Computed values

Cs3Ac2Cl9 in #160
functional: PBE
density ρ: 3.31 g/cm3
energy relative to competing phases: 87 meV/atom
cohesive energy (E_coh): 3.86 eV per atom

TaSi2P4 in R3m
functional: r²SCAN
density ρ: 4.32 g/cm3
energy relative to competing phases: 58 meV/atom
cohesive energy (E_coh): 4.77 eV per atom
DOS at EF: 0.29 per eV per atom

Cs2Co2O5 in Cmcm
functional: r2SCAN+U
density ρ: 3.86 g/cm3

Zn3ONBr in P3m1
functional: r2SCAN+rVV10
density ρ: 5.38 g/cm3
energy relative to competing phases: 310 meV/atom
cohesive energy (E_coh): 2.96 eV per atom
DOS at EF: 0.16 per eV per atom

cobalt ditelluride (CoTe2) in #164
functional: PBEsol
density ρ: 8.05 g/cm3
DOS at EF: 0.48 per eV per atom
experiment: CoTe2 (marcasite, Pnnm): density 8 g/cm³ (from X-ray cell)

PrPd5Zn2 in #139
functional: PBEsol
density ρ: 10.53 g/cm3
DOS at EF: 0.35 per eV per atom

cubic tantalum carbide, biaxial ε∥ = +1.6%, (001) plane
functional: PBEsol
density ρ: 14.26 g/cm3
average nearest-neighbor distance: 2.208 Å
shortest C–neighbor distance in the first coordination shell: 2.208 Å
longest C–X distance (X = first-shell neighbor): 2.255 Å
εzz (z normal to the (001) plane): -0.528 %
experiment: unstrained TaC (fcc, Fm-3m): density 14.5 g/cm³

Ca3Al4B12 in #139
functional: r²SCAN
density ρ: 2.45 g/cm3
energy relative to competing phases: 16 meV/atom
cohesive energy (E_coh): 5.39 eV per atom
DOS at EF: 0.10 per eV per atom

TlCuZrS3 in #63
functional: r²SCAN
density ρ: 5.81 g/cm3
energy relative to competing phases: -29 meV/atom
cohesive energy (E_coh): 4.60 eV per atom

MnWN2 in #160
functional: r²SCAN
density ρ: 10.94 g/cm3
cohesive energy (E_coh): 5.82 eV per atom

Yb3HgPbH2 in #107
functional: r²SCAN
density ρ: 10.89 g/cm3
cohesive energy (E_coh): 2.72 eV per atom
DOS at EF: 0.642 per eV per atom

CaFeGeO5 in C2/c
functional: r²SCAN
density ρ: 4.44 g/cm3
energy relative to competing phases: 42 meV/atom
cohesive energy (E_coh): 5.20 eV per atom